DFT (r2SCAN) predicts that Y3Mg3Pd2Ag (P-62m) has an energy above hull of 4 meV/atom, a cohesive energy of 3.72 eV/atom, a states at Fermi level of 0.80 per eV per atom, an unenhanced Sommerfeld coefficient of 16.92 mJ/(mol K²) and a density of 5.49 g/cm³. PBEsol+DMFT predicts that AlMo3 (Fm-3m) has an electronic heat capacity coefficient γ of 9.048 mJ/(mol K²). r2SCAN+rVV10 gives Sr3MnAs3 (Pnma) an isochoric heat capacity (50 K) of 71.4 J/(mol K), an isochoric heat capacity (100 K) of 131.6 J/(mol K), an isochoric heat capacity (200 K) of 161.7 J/(mol K), an isochoric heat capacity (298 K) of 168.7 J/(mol K), an isochoric heat capacity (600 K) of 172.9 J/(mol K) and an isochoric heat capacity (1000 K) of 174.3 J/(mol K). DFT (r2SCAN) predicts that AuPb2 has a volume change on forming from the elements of -1.48 %, a heat of formation of -23.61 kJ/mol, an energy above competing phases of -5.4 kJ/mol, a Young's modulus of 33.1 GPa, a bulk modulus of 63 GPa and a shear modulus of 12 GPa. r2SCAN+rVV10 gives Sr6RhN (C2/m) an energy above hull of 71 meV/atom, a cohesive energy of 3.08 eV/atom, a states at Fermi level of 0.52 per eV per atom, an unenhanced Sommerfeld coefficient of 9.76 mJ/(mol K²) and a density of 3.58 g/cm³. DFT (r2SCAN) predicts that Zr3TaC2N2 (R-3m) has an energy above hull of 0.0 meV/atom, a cohesive energy of 7.66 eV/atom, a states at Fermi level of 0.29 per eV per atom, an unenhanced Sommerfeld coefficient of 5.44 mJ/(mol K²), a density of 8.74 g/cm³ and a formation energy with spin-orbit coupling of -1.429 eV/atom. DFT (r2SCAN) gives LaCuGa2 (Cmcm) an energy above hull of 109 meV/atom, a cohesive energy of 3.88 eV/atom, a states at Fermi level of 0.31 per eV per atom, an unenhanced Sommerfeld coefficient of 2.96 mJ/(mol K²) and a density of 7.23 g/cm³. DFT (r2SCAN) predicts that La2Ir5Ge3 (Ibam) has an energy above hull of 51 meV/atom, a cohesive energy of 6.25 eV/atom, a states at Fermi level of 0.56 per eV per atom, an unenhanced Sommerfeld coefficient of 13.3 mJ/(mol K²), a density of 12.9 g/cm³ and a formation energy with spin-orbit coupling of -0.728 eV/atom. DFT (r2SCAN) gives Y2IrAl (P21/m) an energy above hull of 85 meV/atom, a cohesive energy of 5.47 eV/atom, a states at Fermi level of 0.71 per eV per atom, an unenhanced Sommerfeld coefficient of 6.64 mJ/(mol K²), a density of 7.02 g/cm³ and a formation energy with spin-orbit coupling of -0.722 eV/atom. DFT (r2SCAN) predicts that LaY3V4O16 (C222) has an isochoric heat capacity (50 K) of 67 J/(mol K), an isochoric heat capacity (100 K) of 202 J/(mol K), an isochoric heat capacity (200 K) of 362 J/(mol K), an isochoric heat capacity (298 K) of 444 J/(mol K), an isochoric heat capacity (600 K) of 545 J/(mol K) and an isochoric heat capacity (1000 K) of 576 J/(mol K). DFT (PBEsol) gives SiSn3O8 (C2/m) a lowest optical phonon at the zone centre (negative if imaginary) of 116.3 cm⁻¹, a mean linear thermal expansion coefficient at 300 K of 4.574 10⁻⁶/K, a mean Grüneisen parameter at 300 K of 1.014, a heat capacity at constant pressure at 300 K of 216.0 J/(mol K) and an entropy at 298.15 K of 192.5 J/(mol K). PBEsol+DMFT gives HfNbSeTe3 (Pm) an electronic heat capacity coefficient γ of 8.940 mJ/(mol K²). DFT (r2SCAN) predicts that Cu14GeSi (Amm2) has an energy above hull of 52 meV/atom, a cohesive energy of 3.91 eV/atom, a states at Fermi level of 0.28 per eV per atom, an unenhanced Sommerfeld coefficient of 10.7 mJ/(mol K²) and a density of 8.74 g/cm³. DFT (r2SCAN) predicts that WB metallic glass (atomic ratio W:B = 76:24) (remark: a learned potential made the glass) has a states at Fermi level of 0.48 per eV per atom and a bare Sommerfeld coefficient of 1.3 ×10⁻⁴ k_B/K per atom. DFT (r2SCAN) predicts that Al2AsSb (Pmm2) has a lowest optical phonon at the zone centre (negative if imaginary) of 55.73 cm⁻¹, a mean linear thermal expansion coefficient at 300 K of 4.321 10⁻⁶/K, a mean Grüneisen parameter at 300 K of 0.583, a heat capacity at constant pressure at 300 K of 89.68 J/(mol K) and an entropy at 298.15 K of 119.24 J/(mol K). a learned potential, harmonic, at constant volume, without any electrons' part, on a structure that the potential relaxed and DFT didn't gives LiMgBi (F-43m) a harmonic heat capacity at 298 K by a learned potential of 69.3 J/(mol K).